First-principles data

- YMoO3 (Pnma): r2SCAN+U+rVV10 lowest Γ-point optical vibrational wavenumber 66 cm^-1
- TiNiGa (P-6m2): r²SCAN ratio of absorption cross-section to particle volume for a small sphere suspended in water at wavelengths of 400 to 700 nm 13 μm²/μm³, ratio of absorption cross-section to particle volume for a small sphere suspended in water at wavelengths of 700 to 1350 nm 4.9 μm²/μm³
- film of AgTaF₆(001) [P4₂/mcm] on HfZrO₄(001) [P-1] [baddeleyite (001)]: r2SCAN+rVV10 work of separation 1.72 J/m^2, closest atomic contact across the interface 1.89 Å, interface dipole potential 0.18 eV
- Cs₂K₄Fe₂O₅(11-1) slab (C2/m), outermost layer Cs, subsurface K: r2SCAN+U Fe magnetic moment (topmost sites, within atomic spheres) 3.22 Bohr magnetons
- TlCaInCl₆ (P-31c): r2SCAN+rVV10 shifted to the HSE06 gap refractive index in the long-wavelength limit 1.78, electronic part of the relative permittivity (εel) 3.17, 589 nm refractive index 1.82, Δn(λ → ∞) 0.005, birefringence value (Δn) at λ = 589 nm 0.005, Abbe number (νd) 29
- Fe₃Rh₂ (P4/mmm): r²SCAN average atomic basin volume of iron from Bader analysis 10.8 Å3, average atomic basin volume of rhodium from Bader analysis 16.4 Å3
- Ba₄RhAg₂ (C2/m): r²SCAN principal EFG component Vzz at the Rh site -4.01 ×10²¹ V/m², (Vxx − Vyy)/Vzz at the Rh site 0.48, principal EFG component Vzz at the Ag site 6.14 ×10²¹ V/m², (Vxx − Vyy)/Vzz at the Ag site 0.06
- ZrAuAl (F-43m): r²SCAN total magnetic moment per atom 0.0 μ_B/atom
- ordered MgTe₀.₂Se₀.₈ (Immm), +2% biaxial strain in the (100) plane, other dimensions held: HSE06 mean NN distance 2.746 Å, minimum first-shell distance around Se 2.714 Å, maximum first-shell Se–neighbour separation r_max 2.843 Å
- Sc₃IrPd₂ (P4/mmm): r²SCAN intraband plasma frequency 5.42 eV, Fermi velocity vF (rms) 6.10 ×10⁵ m/s, ρ·λ 11.0 ×10⁻¹⁶ Ω m², minimum unscreened plasma frequency 4.89 eV, maximum Drude plasma frequency 6.34 eV, best-axis ρλ 8.74 ×10⁻¹⁶ Ω m²
- NbVMo₂ (Imm2): BEEF-vdW mean atomic volume 16 Å3/atom
- La₆Ir₂Te₃Se (C2/m): r2SCAN+rVV10 elastic modulus c44 35.0 GPa, elastic modulus c55 30.0 GPa, elastic modulus c66 23.6 GPa, elastic modulus c15 5.4 GPa, elastic modulus c25 -2.9 GPa, elastic modulus c35 -0.4 GPa
- NaCuS (R3m): HSE06+D3 calculated band gap 1.4 eV
- La₃Y₂Au₃ (Immm): r²SCAN heat of formation -0.6 eV per atom
- Ca₃Al₂Si₂ (Immm): HSE06 with spin–orbit coupling intrinsic c-axis thermopower at 600 K -13 μV/K, intrinsic c-axis thermopower at 900 K -27 μV/K
- Mo₅Ru(0001) slab (P-3m1): r2SCAN+rVV10 surface formation energy 3.2 J/m^2